1. triclinic C12H8Cl6O2 (space group P-1, no. 2): r2SCAN+rVV10 minimum C–H interatomic distance 1.08 Å, minimum C–O interatomic distance 1.21 Å, NN C–C separation 1.34 Å, minimum C–Cl interatomic distance 1.69 Å